DFT results

PET-OMAD-S (machine-learned potential) gives AlGaLi in P6<sub>3</sub>/mmc a formation energy of -0.18 eV per atom.
DFT (r2SCAN) gives GdIn<sub>3</sub>Pd<sub>4</sub> in Im-3m a formation energy of -0.63 eV per atom.
r2SCAN+rVV10 predicts that AlHf<sub>5</sub>Te<sub>2</sub> in I4/mcm has a formation energy of -0.52 eV per atom.
DFT-PBE predicts that DyRu2Si2 in I4/mmm has a formation energy of -0.90 eV per atom.